Simulation summary

Q: What does DFT-r2SCAN give for SrMg2Ni2 (space group I4/mmm) (remark: metallic, and in good metals electrons carry most of the heat)?
A: The Pugh's ductility index (B/G) is 2.04, the v_l is 4.72 km s⁻¹, the transverse acoustic velocity is 2.57 km s⁻¹, the average speed of sound is 2.87 km s⁻¹, the Debye temperature T_D is 313 K and the minimum lattice contribution to the thermal conductivity is 0.74 W/m-K.

Task: estimate the DFT-PBEsol result for Mg3ZnGe8 (space group R-3m) (remark: without LO-TO splitting).
Answer: top zone-centre optical mode 279 cm⁻¹

Task: estimate the vdW-DF-cx result for BeHg3S2Se2 (space group Fmm2) (+1% equibiaxial strain in (001)).
Answer: computed band gap 0.18 eV

Task: estimate the r²SCAN+U result for Mn2Sn3O8 (space group C2/m).
Answer: T_N 4.3 K, T_MFA 13 K and Curie-Weiss temperature θ_CW 1.5 K